{"formula": "KCN₄HO₅", "sg": "#9", "xc": "r²SCAN", "elastic stiffness constant C44 [GPa]": 18.6, "elastic stiffness constant C55 [GPa]": 9.1, "elastic stiffness constant C66 [GPa]": 10.9, "elastic stiffness constant C15 [GPa]": 8.6, "elastic stiffness constant C25 [GPa]": -3.3, "elastic stiffness constant C35 [GPa]": 1.6}
{"formula": "Zr₅PdZn₄", "sg": "#123", "xc": "r²SCAN", "elastic stiffness constant C11 [GPa]": 147, "elastic stiffness constant C12 [GPa]": 104, "elastic stiffness constant C13 [GPa]": 104, "elastic stiffness constant C33 [GPa]": 149, "elastic stiffness constant C44 [GPa]": 60.4, "elastic stiffness constant C66 [GPa]": 65.7}
{"formula": "C14 Laves phase ZrRu₂", "xc": "r²SCAN", "elastic stiffness constant C11 [GPa]": 345, "elastic stiffness constant C12 [GPa]": 205, "elastic stiffness constant C13 [GPa]": 167, "elastic stiffness constant C33 [GPa]": 333, "elastic stiffness constant C44 [GPa]": 55.7}
{"formula": "Na₃RuO₄", "sg": "#12", "xc": "r²SCAN", "elastic stiffness constant C11 [GPa]": 148, "elastic stiffness constant C12 [GPa]": 47.8, "elastic stiffness constant C13 [GPa]": 36.9, "elastic stiffness constant C22 [GPa]": 149, "elastic stiffness constant C23 [GPa]": 32.3, "elastic stiffness constant C33 [GPa]": 148}
{"formula": "BaSn(PO₄)₂", "sg": "#147", "xc": "r²SCAN", "elastic stiffness constant C15 [GPa]": -2.2}
{"formula": "Mn₄RhPd₃", "sg": "#47", "xc": "r²SCAN", "elastic stiffness constant C44 [GPa]": 108, "elastic stiffness constant C55 [GPa]": 62.7, "elastic stiffness constant C66 [GPa]": 110}
{"formula": "La₃AsO₃", "sg": "#148", "xc": "r²SCAN", "elastic stiffness constant C15 [GPa]": -6.2}
{"formula": "BaIr", "sg": "#194", "xc": "r²SCAN", "elastic stiffness constant C11 [GPa]": 78.2, "elastic stiffness constant C12 [GPa]": 40.8, "elastic stiffness constant C13 [GPa]": 35.5, "elastic stiffness constant C33 [GPa]": 245, "elastic stiffness constant C44 [GPa]": 9.9}
{"formula": "Wadsley–Roth Nb₁₂WO₃₃", "xc": "r²SCAN", "elastic stiffness constant C44 [GPa]": 51.8, "elastic stiffness constant C55 [GPa]": 84.8, "elastic stiffness constant C66 [GPa]": 47.6, "elastic stiffness constant C15 [GPa]": -46.1, "elastic stiffness constant C25 [GPa]": -5.4, "elastic stiffness constant C35 [GPa]": 50.6}
{"formula": "M'-type gadolinium orthotantalate", "xc": "r²SCAN", "elastic stiffness constant C11 [GPa]": 305, "elastic stiffness constant C12 [GPa]": 99.5, "elastic stiffness constant C13 [GPa]": 129, "elastic stiffness constant C22 [GPa]": 202, "elastic stiffness constant C23 [GPa]": 97.4, "elastic stiffness constant C33 [GPa]": 315}
{"formula": "PdCrO4", "sg": "Cmmm", "xc": "r²SCAN", "elastic stiffness constant C44 [GPa]": 175, "elastic stiffness constant C55 [GPa]": 65.1, "elastic stiffness constant C66 [GPa]": 27.1}
{"formula": "TaNbC", "sg": "#12", "xc": "r²SCAN", "elastic stiffness constant C46 [GPa]": 8.2}